Computed values

Compound  Symmetry  Functional  Remark  Result  experiment
amorphous Ta43Zr27Bi24Ga6 oxide  -  r2SCAN+rVV10  a learned potential made the glass  mass per unit volume 7.283 g cm⁻³; Young's modulus E 87.384 GPa; cation coordination number (mean) 5.868; average bond length 2.095 angstrom; formation energy -2.824 eV per atom  -
paraelectric LiO3Ta  -  PBEsol  -  crystal density 7.392 g cm⁻³; average nearest-neighbor distance 1.971 angstrom; lattice constant a 5.183 angstrom; c-axis lattice parameter 13.66 angstrom; mean distance d_avg of the 6 nearest atoms from the Ta site 1.981 angstrom  a = 5.22, c = 13.763 Å (trigonal); LiO3Ta (R3c): density 7.454 g/cm³
a-Nb–Ti–Ba–Si–O (18.6 at.% Nb, 5.7 at.% Ti, 4.1 at.% Ba, 3.2 at.% Si and 68.4 at.% O)  -  r2SCAN+rVV10  a learned potential made the glass  volumetric mass density 4.31 g cm⁻³  -
GeMoSc  Pnma  r2SCAN  -  crystal density 6.77 g cm⁻³; energy above the lowest-energy combination of other phases -5 meV/atom; E_coh 5.12 eV per atom; Fermi-level density of states 0.45 per eV per atom  -
Ru2Sn3  I-42m  r2SCAN  -  crystal density 7.95 g cm⁻³; energy above the lowest-energy combination of other phases 179 meV/atom; E_coh 4.41 eV per atom; Fermi-level density of states 0.85 per eV per atom  -
Cr2NiTe4  Fd-3m  r2SCAN  -  crystal density 6.56 g cm⁻³  -
HfCr4C5  P63/mmc  r2SCAN  -  crystal density 8.17 g cm⁻³; energy above the lowest-energy combination of other phases 257 meV/atom; E_coh 5.80 eV per atom; Fermi-level density of states 0.34 per eV per atom  -
In2Hf2(Se2)(P2Se6)Se4  P-1  r2SCAN+rVV10  -  crystal density 5.65 g cm⁻³; energy above the lowest-energy combination of other phases 68 meV/atom; E_coh 3.93 eV per atom  -